DFT results

Crystal	Space group	Theory	Calculated Eg [eV]
GaCuRhTa	F-43m	r2SCAN	0.08
La3InO6	Cmc21	GW (G₀W₀@r2SCAN)	4.68